Computed values

Calculations on bulk FeZn13 with r2SCAN meta-GGA yield a volume change vs. the unreacted elements of -1.12 %, a formation enthalpy of -12.77 kJ/mol, a formation energy relative to competing phases of -12.7 kJ/mol, a Young's modulus E of 89.7 GPa, a K of 87 GPa and a modulus of rigidity (G) of 34 GPa.

With r2SCAN meta-GGA, we obtain for AgAl with Zn on 5 of 10 Al sites a volume change vs. the unreacted elements of -0.135 %, a formation enthalpy of -0.00163 eV/atom and a formation energy relative to competing phases of 0.026 eV/atom.